DFT results

r2SCAN+rVV10 gives Au3Cs3As2 (R-3m, no. 166) a calculated minimum direct band gap of 1.63 eV and a bandgap calculated with spin–orbit coupling (SOC) of 1.43 eV.